DFT results

TiZrSn<sub>2</sub>O<sub>6</sub> (No. 225) / DFT-r2SCAN / conventional cell volume: 523.9 Å³ / number of atoms in the cell: 40 / volume per atom: 13.10 Å³
CuAlTe2 (I-42d) / DFT-PBEsol / unit-cell volume (16 atoms): 430.6 Å³ / volume per atom: 26.91 Å³
NiAgNbTa (No. 99) / OFR2 / unit cell volume: 63.00 Å³ / number of atoms in the cell: 4
Al<sub>4</sub>Nb<sub>4</sub>Si<sub>7</sub>C<sub>14</sub> (No. 156) / DFT-r2SCAN / unit cell volume: 316.1 Å³ / number of formula units Z: 1
Co7Al (Fm-3m) / DFT-r2SCAN / unit cell volume: 355.8 Å³ / number of atoms in the cell: 32
Hg4Se2STe (Pm) / DFT-r2SCAN / volume of the unit cell: 240.7 Å³ / number of formula units Z: 1
Sb<sub>2</sub>Te<sub>5</sub> (No. 43) / r2SCAN0 (remark: doubtful: it relaxed to a cell whose proportions differ from the given one's by over 8%) / cell volume V (56 atoms): 2525 Å³ / volume per atom: 45.10 Å³
InTe (P63/mmc) / r2SCAN+rVV10 / unit cell volume: 287.4 Å³ / number of atoms in the cell: 8
rock-salt BiY / CHGNet 0.3.0 (machine-learned potential) / cell volume V (8 atoms): 255.9 Å³
RuCeAsH (No. 129) / DFT-r2SCAN / unit-cell volume: 130.8 Å³ / number of atoms in the cell: 8
AuPSeS (No. 1) / rVV10 / volume of the unit cell (8 atoms): 189.2 Å³
Ni<sub>2</sub>Ru<sub>3</sub> (No. 123) / SevenNet-0 (machine-learned potential) / volume of the unit cell: 127.7 Å³ / number of formula units Z: 2
SnSb<sub>3</sub> (No. 166) / r2SCAN+rVV10 / volume of the unit cell (hexagonal axes, Z = 6): 717.8 Å³
Pd / MS2 / volume of the unit cell: 58.37 Å³ / number of atoms in the cell: 4
L12 Al<sub>3</sub>Yb / DFT-r2SCAN / unit cell volume (4 atoms): 73.94 Å³ / volume per atom: 18.49 Å³
MoTaN<sub>2</sub> (No. 44) / DFT-r2SCAN / unit cell volume (8 atoms): 83.44 Å³ / volume per atom: 10.43 Å³